DFT results

compound; space group; theory; result
AuCuIn; F-43m; DFT (PBEsol); "unit cell volume (12 atoms) 234.9 Å³; volume per atom 19.58 Å³"
L12 PtFe3; -; DFT (PBEsol); "unit cell volume 49.74 Å³; number of formula units Z 1"
Bi5Al3Br12; R-3c, #167; r2SCAN+rVV10; "unit cell volume (hexagonal axes, Z = 6) 4020 Å³; volume per atom 33.50 Å³"
Y18MgMo5O36; P3, #143; r2SCAN+U; "unit cell volume 849.0 Å³; number of formula units Z 1"
Hf2ZrGe2; P4/mbm, #127; DFT (r2SCAN); unit cell volume (10 atoms) 190.0 Å³
CaInGaO4; Pnma, #62; DFT (r2SCAN); "unit cell volume 384.4 Å³; number of atoms in the cell 28"
FeIrMnAl; F-43m, #216; DFT (PBEsol); "unit cell volume 205.0 Å³; number of formula units Z 4; volume per atom 12.81 Å³"
TiPd2Zn; P4/mmm, #123; optB86b-vdW; "unit cell volume 59.54 Å³; number of atoms in the cell 4"
rhombohedral InSe; -; DFT-LDA; "unit cell volume (hexagonal axes, Z = 6) 338.7 Å³; volume per atom 28.23 Å³"
B2AsSb; P-4m2; TM; "unit cell volume (Z = 1) 62.18 Å³; volume per atom 15.54 Å³"
ordered Sc0.75Al0.25N; R-3m, #166; DFT (r2SCAN); "unit cell volume (hexagonal axes) 254.3 Å³; number of atoms in the cell 24; volume per atom 10.60 Å³"
ordered Cd0.6Zn0.4S0.8Se0.2; R3m, #160; SG4; unit cell volume (hexagonal axes, 30 atoms) 692.6 Å³
β-Y2Si2O7; C2/m; DFT-LDA; "unit cell volume (22 atoms) 278.1 Å³; volume per atom 12.64 Å³"
PdTe2; P-3m1, #164; SCAN; unit cell volume (3 atoms) 71.76 Å³
Th3IrSe2; C2/m, #12; DFT (r2SCAN); "unit cell volume 660.5 Å³; number of formula units Z 4; volume per atom 27.52 Å³"
MnP-type PdSi; Pnma; PET-OMat-S (machine-learned potential); "unit cell volume 120.4 Å³; number of formula units Z 4"
ScB2C2; P4/mbm, #127; DFT-LDA; "unit cell volume (10 atoms) 86.20 Å³; volume per atom 8.620 Å³"
Ca3EuPt2Si6; P6/mmm, #191; DFT (r2SCAN); "unit cell volume 248.2 Å³; number of atoms in the cell 12"
Ir2CrO6; P42/mnm; PBE+U; "unit cell volume 194.2 Å³; number of atoms in the cell 18"
Zn4As2Se; R3m; r2SCAN+rVV10; "unit cell volume (hexagonal axes) 435.5 Å³; number of formula units Z 3"
PtSiS; Pca2_1, #29; DFT (r2SCAN); unit cell volume (Z = 4) 196.1 Å³
KBS2O8; P1, #1; hybrid DFT (HSE06); "unit cell volume 163.2 Å³; number of atoms in the cell 12"
Ti5Co; P4/mmm; DFT (PBEsol); unit cell volume (Z = 1) 91.44 Å³
Cu2ZnSnSe2Te2; Fmm2; DFT (PBEsol); "unit cell volume 810.0 Å³; number of formula units Z 4"